Task: estimate the r2SCAN result for Ba₄Bi₂O in I4mm.
Answer: unit cell volume (14 atoms) 530.0 Å³

Q: What does r2SCAN+rVV10 give for Fr₄SnTe₄ in P-43n?
A: The unit cell volume is 3781 Å³, the number of atoms in the cell is 72 and the volume per atom is 52.52 Å³.

Q: What does MACE-MPA-0 (machine-learned potential) give for Zr₂InS₃ in P-3m1?
A: The unit cell volume (6 atoms) is 127.9 Å³.

Q: What does r2SCAN give for Cr3W2O15 in C2?
A: The unit cell volume is 514.0 Å³ and the number of atoms in the cell is 40.

Task: estimate the r2SCAN result for K₂S₂O₇ (potassium disulfate) in C2/c.
Answer: volume of the unit cell 654.3 Å³, number of formula units Z 4 and volume per atom 14.87 Å³

Q: What does PBEsol give for La₂PdCuSb₄ in P-4m2?
A: The unit cell volume is 195.2 Å³ and the number of formula units Z is 1.

Q: What does rMS-RPBEl give for Hf₂AuCu in P4/mmm?
A: The unit cell volume is 71.28 Å³ and the number of formula units Z is 1.

Q: What does MACE-MPA-0 (machine-learned potential) give for ScZrNi₄Ga₂ in P-6m2?
A: The unit cell volume (8 atoms) is 117.5 Å³.

Q: What does r2SCAN+rVV10 give for ScPS4 in P-1?
A: The cell volume (12 atoms) is 263.5 Å³.

Q: What does r2SCAN give for Y₂NiSnSe₆ in P2₁/c?
A: The conventional cell volume (Z = 2) is 456.2 Å³.

Task: estimate the OFR2 result for K3Rb2AuO2Te in P-4m2.
Answer: unit cell volume (Z = 1) 275.9 Å³

Q: What does PBEsol give for BeHg₃SeTe₃ in R3m?
A: The volume of the unit cell (hexagonal axes) is 716.8 Å³ and the number of formula units Z is 3.

Q: What does PET-MAD-S 1.6 (machine-learned potential) give for SiC₂N₄ in Pn-3m?
A: The unit-cell volume (Z = 2) is 291.4 Å³ and the volume per atom is 20.81 Å³.

Q: What does r2SCAN+rVV10 give for SrSn3Te4 in P4/mmm?
A: The cell volume V (8 atoms) is 266.0 Å³.

Q: What does SevenNet-l3i5+D3(BJ) (machine-learned potential) give for LiGaSbH in P3m1?
A: The unit-cell volume (Z = 1) is 72.58 Å³.

Task: estimate the HSE06 result for PtNiGe₂Si₂ in R-3m.
Answer: unit cell volume (hexagonal axes) 281.1 Å³, number of atoms in the cell 18 and volume per atom 15.62 Å³

Q: What does HSE06 give for NiHfO₃ in R3c?
A: The volume of the conventional unit cell (hexagonal axes, 30 atoms) is 336.9 Å³.

Q: What does HSE06 give for KLaO₂ in P4/nmm?
A: The unit-cell volume is 180.0 Å³ and the number of formula units Z is 2.

Task: estimate the OFR2 result for KNaLiAs in R3m.
Answer: cell volume V (hexagonal axes, Z = 3) 327.8 Å³

Q: What does r2SCAN+rVV10 give for Sr₃LaBi₃ in Cc?
A: The unit cell volume (28 atoms) is 1015 Å³.

Q: What does r2SCAN give for GeSb₃ in R-3m?
A: The cell volume V (hexagonal axes) is 700.1 Å³ and the number of atoms in the cell is 24.

Task: estimate the r2SCAN result for WV3O8 in Immm.
Answer: unit-cell volume (Z = 2) 249.1 Å³

Task: estimate the r2SCAN result for CsPrW₂O₈ in C2/c.
Answer: volume of the unit cell (48 atoms) 698.9 Å³ and volume per atom 14.56 Å³

Task: estimate the PBEsol result for Sc2O3 in R-3c.
Answer: conventional cell volume (hexagonal axes, 30 atoms) 345.2 Å³ and volume per atom 11.51 Å³